Calculated properties

Crystal, Symmetry, Case, Functional, Longest Ru–neighbour distance in the first coordination sphere [angstrom], Strain component in the direction normal to (001) [%]
CrRu2, C2/m, -2.4% biaxial strain in the (001) plane, r²SCAN, 2.701, 1.985